Within r2SCAN+D3(BJ), InCl$_{2}$Br (C2/m) (applied [010]–[001] shear of +4.5%) (remark: without LO-TO splitting) is found to have an ω$_{max}$(Γ) of 283 cm^-1. Bi$_{2}$Ca$_{3}$Ba$_{3}$SbH$_{3}$ (R32) (at 4 gigapascals) was studied in DFT-PBEsol (remark: without LO-TO splitting), where its ω$_{max}$(Γ) equals 1059 cm^-1. Within MACE-MPA-0 (machine-learned potential), GaAg$_{2}$BiS$_{4}$ (I$\bar{4}$) (remark: without LO-TO splitting) is found to have an ω$_{max}$(Γ) of 284 cm^-1. PdNb$_{2}$ (P4/nmm) was studied in DFT-PBEsol (remark: without LO-TO splitting), where its ω$_{max}$(Γ) equals 241 cm^-1.